When SnGeSiO6 (P2) is calculated with CHGNet 0.3.0 (machine-learned potential), the volume of the conventional unit cell is 160.4 Å³ and the number of formula units Z is 1.